* trigonal BaAcPd2P2 (P-3m1): r²SCAN electrons per atom (filled shells, Ba 5p) 6.0, band centre from the Fermi level (filled shells, Ba 5p) -13.40 eV, electrons per atom (filled shells, Ac 6d) 2.0, electrons per atom (filled shells, Ac 5f) 0.5, band centre from the Fermi level (filled shells, Ac 5f) -2.90 eV, electrons per atom (filled shells, Pd 4d) 9.3
* cubic K4HF3 (Pm-3m): r²SCAN electrons per atom (filled shells, K 3p) 6.0, band centre from the valence band top (filled shells, K 3p) -12.72 eV, electrons per atom (filled shells, H 1s) 1.6, band centre from the valence band top (filled shells, H 1s) -0.58 eV, electrons per atom (filled shells, F 2p) 5.8, band centre from the valence band top (filled shells, F 2p) -3.22 eV
* monoclinic C15H16N2OS (P21): r2SCAN+rVV10 electrons per atom (filled shells, N 2p) 3.5, band centre from the valence band top (filled shells, N 2p) -4.09 eV, electrons per atom (filled shells, S 3p) 4.0, band centre from the valence band top (filled shells, S 3p) -2.59 eV
* tetragonal MnRh6Ga (P4/mmm): r²SCAN electrons per atom (filled shells, Mn 3d) 5.5, band centre from the Fermi level (filled shells, Mn 3d) -2.80 eV, electrons per atom (filled shells, Rh 4d) 8.3, band centre from the Fermi level (filled shells, Rh 4d) -2.75 eV, electrons per atom (filled shells, Ga 4s) 1.1, band centre from the Fermi level (filled shells, Ga 4s) -7.62 eV
* rhombohedral K3Sm3HfS8 (R-3m): r2SCAN+rVV10 electrons per atom (filled shells, K 3p) 6.0, band centre from the valence band top (filled shells, K 3p) -12.69 eV, electrons per atom (filled shells, Sm 5d) 1.8, electrons per atom (filled shells, Hf 5d) 2.5, electrons per atom (filled shells, S 3p) 4.9, band centre from the valence band top (filled shells, S 3p) -1.54 eV
* C14H12N2O5 (P-1): r2SCAN+rVV10 electrons per atom (filled shells, C 2p) 2.6, band centre from the valence band top (filled shells, C 2p) -4.90 eV, electrons per atom (filled shells, H 1s) 0.6, band centre from the valence band top (filled shells, H 1s) -6.09 eV, electrons per atom (filled shells, O 2p) 4.6, band centre from the valence band top (filled shells, O 2p) -3.43 eV
* triclinic BaBiVO5 (P-1): r²SCAN electrons per atom (filled shells, V 3d) 3.0, band centre from the valence band top (filled shells, V 3d) -3.29 eV, electrons per atom (filled shells, O 2p) 5.0, band centre from the valence band top (filled shells, O 2p) -2.19 eV
* hexagonal Ca3IrGa3Ge2 (P-62m): r²SCAN electrons per atom (filled shells, Ir 5d) 8.3, band centre from the Fermi level (filled shells, Ir 5d) -2.16 eV, electrons per atom (filled shells, Ga 4s) 1.2, band centre from the Fermi level (filled shells, Ga 4s) -6.40 eV, electrons per atom (filled shells, Ga 4p) 2.3, band centre from the Fermi level (filled shells, Ga 4p) -3.19 eV